Task: estimate the r²SCAN result for interstitial Cu at the In₀.₂₅Ga₀.₇₅N/GaN(0001) interface (2.85×10¹⁴ atoms/cm²).
Answer: E(interstitial in GaN bulk) − E(main interface site) 0.47 eV, interstitial site energy at the interface, referenced to the main interface site 0.00 eV and E(interstitial in In₀.₂₅Ga₀.₇₅N bulk) − E(main interface site) -0.03 eV

Task: estimate the r²SCAN result for TiSi(111)/Si(001) interface with S substituted for Si (1.12×10¹⁴ atoms/cm²) (remark: a lone dopant may differ; an idealized interface; this method failed its lab check).
Answer: ΔE vs. main interface site (Si site, Si interior) 1.96 eV, substitutional impurity energy in the seventh atomic plane of silicon, referenced to the principal interface site 2.28 eV, substitutional impurity energy in the third atomic plane of silicon, referenced to the principal interface site 1.21 eV, interstitial site energy at the interface, referenced to the main interface site 0.02 eV, energy on the substitutional site in the first atomic layer of Si relative to the main interface site 0.61 eV and total energy with the impurity replacing Si in the first atomic layer of TiSi minus that with it at the main interface site 0.18 eV

Task: estimate the r²SCAN result for Pt_Co substitutional defect at the interface between CoSi₂(110) and Si(110) (1.59×10¹⁴ atoms/cm²) (remark: the contact is strongly strained; an idealized interface; this method failed its lab check).
Answer: ΔE vs. main interface site (Si site, Si interior) 2.09 eV, total energy with the impurity replacing Co in the first atomic layer of CoSi₂ minus that with it at the main interface site 0.00 eV, site energy when replacing cobalt in the second atomic layer of CoSi₂, with the main interface site taken as zero 0.44 eV and E(Co site, bulk CoSi₂) − E(main interface site) 0.14 eV

Task: estimate the r²SCAN result for F as an interstitial at the interface of C49-TiSi2(010) on Si(001) (1.69×10¹⁴ per cm²) (remark: another sort of site lies lower; the contact is strongly strained; a lone dopant may differ; an idealized interface; this method failed its lab check).
Answer: interstitial energy in the silicon interior with respect to the main interface site 2.02 eV, interstitial site energy at the interface, referenced to the main interface site 0.00 eV, ΔE (Si-substitutional, 1st atomic layer of C49-TiSi₂, vs. main interface site) -0.28 eV, energy difference between X_Si in bulk C49-TiSi₂ and the impurity at the main interface site (bulk minus interface) 2.12 eV and ΔE for the interstitial in bulk C49-TiSi₂ vs. the main interface site 3.89 eV

Task: estimate the r²SCAN result for Er₃Si₅(11-21)/Si(001) interface with Ga substituted for Si (1.69×10¹⁴ atoms/cm²) (remark: an idealized interface; this method failed its lab check).
Answer: interstitial site energy at the interface, referenced to the main interface site 0.00 eV and E(Si site, bulk Er₃Si₅) − E(main interface site) 0.09 eV

Q: What does r²SCAN give for CoSi₂(001)//Si₀.₅Ge₀.₅(001) interface, Ga on Ge/Si site (1.62×10¹⁴ atoms/cm²) (remark: another sort of site lies lower; the contact is strongly strained; an idealized interface; this method failed its lab check)?
A: The E(Ge site, bulk Si₀.₅Ge₀.₅) − E(main interface site) is 0.48 eV, the E(Si site, bulk Si₀.₅Ge₀.₅) − E(main interface site) is 0.45 eV, the E(Si site, 7th Si₀.₅Ge₀.₅ atomic layer) − E(main interface site) is 0.41 eV, the energy on the Si site in the third Si₀.₅Ge₀.₅ atomic layer relative to the main interface site is 0.29 eV, the site energy when replacing silicon in the second atomic layer of Si₀.₅Ge₀.₅, with the main interface site taken as zero is 0.16 eV and the site energy when replacing germanium in the second atomic layer of Si₀.₅Ge₀.₅, with the main interface site taken as zero is 0.15 eV.

Task: estimate the r²SCAN result for Pd_Co at the 7-fold CoSi₂(001)/Si(001) interface (1.69×10¹⁴ atoms/cm²) (remark: the contact is strongly strained; an idealized interface; this method failed its lab check).
Answer: interstitial energy in the silicon interior with respect to the main interface site 2.26 eV, total energy with the impurity replacing Co in the first atomic layer of CoSi₂ minus that with it at the main interface site 0.00 eV, energy on the Co site in the third CoSi₂ atomic layer relative to the main interface site 0.47 eV and E(Co site, bulk CoSi₂) − E(main interface site) 0.65 eV

Q: What does HSE give for ZrSi(001)/Si(111) interface with B substituted for Si (1.95×10¹⁴ atoms/cm²) (remark: a nearly equal site gives another shift; the contact is strongly strained; a lone dopant may differ; an idealized interface; the same calculation in r2SCAN failed its lab check)?
A: The ΔE vs. main interface site (Si site, Si interior) is 0.86 eV, the substitutional impurity energy in the third atomic plane of silicon, referenced to the principal interface site is 0.36 eV, the energy difference ΔE (substitutional site in the 2nd Si atomic plane minus main interfacial site) is 0.00 eV, the total energy with the impurity replacing Si in the first atomic layer of ZrSi minus that with it at the main interface site is 0.08 eV and the E(Si site, bulk ZrSi) − E(main interface site) is 0.58 eV.

Task: estimate the r²SCAN result for substitutional In on Ge or Si sites at the Ge/Si(110) interface (1.59×10¹⁴ atoms/cm²).
Answer: energy difference ΔE (substitutional site in the 2nd Ge atomic plane minus main interfacial site) 0.00 eV and ΔE vs. main interface site (Ge site, Ge interior) -0.04 eV

Q: What does r²SCAN give for La in place of Ti at the interface of TiSi(010) on Si(110) (1.59×10¹⁴ per cm²) (remark: the contact is strongly strained; a lone dopant may differ; an idealized interface; this method failed its lab check)?
A: The ΔE vs. main interface site (Si site, Si interior) is 2.94 eV, the energy on the substitutional site in the first atomic layer of Si relative to the main interface site is -0.05 eV, the energy difference between the Ti-substitutional interface site and the main interface site (former minus latter) is 0.80 eV, the site energy when replacing titanium in the second atomic layer of TiSi, with the main interface site taken as zero is 0.00 eV and the E(Ti site, bulk TiSi) − E(main interface site) is 3.11 eV.

Task: estimate the HSE result for Bi in place of N at the interface of AlN on GaN(0001) (2.85×10¹⁴ per cm²).
Answer: E(N site, bulk GaN) − E(main interface site) -0.01 eV, energy with respect to the main interfacial site when substituting for nitrogen in the fourth atomic layer of GaN 0.00 eV, site energy when replacing nitrogen in the second atomic layer of GaN, with the main interface site taken as zero 0.00 eV and E(N site, bulk AlN) − E(main interface site) 1.85 eV

Q: What does r²SCAN give for ZrSi(001)/Si(111) interface with Ge substituted for Si (1.95×10¹⁴ atoms/cm²) (remark: the contact is strongly strained; an idealized interface; this method failed its lab check)?
A: The ΔE vs. main interface site (Si site, Si interior) is 0.13 eV, the energy at the substitutional site in the sixth Si atomic layer relative to the main interface site is 0.13 eV, the substitutional impurity energy in the third atomic plane of silicon, referenced to the principal interface site is 0.13 eV, the energy on the substitutional site in the first atomic layer of Si relative to the main interface site is 0.00 eV, the total energy with the impurity replacing Si in the first atomic layer of ZrSi minus that with it at the main interface site is 0.09 eV and the E(Si site, bulk ZrSi) − E(main interface site) is 0.38 eV.

Task: estimate the HSE result for type-A NiSi₂(111)/Si(111) interface with S substituted for Si (1.95×10¹⁴ atoms/cm²) (remark: a lone dopant may differ; an idealized interface; the same calculation in r2SCAN failed its lab check).
Answer: ΔE vs. main interface site (Si site, Si interior) 0.77 eV, substitutional impurity energy in the third atomic plane of silicon, referenced to the principal interface site 0.79 eV, total energy with the impurity replacing Si in the first atomic layer of NiSi₂ minus that with it at the main interface site 0.00 eV and E(Si site, bulk NiSi₂) − E(main interface site) 1.21 eV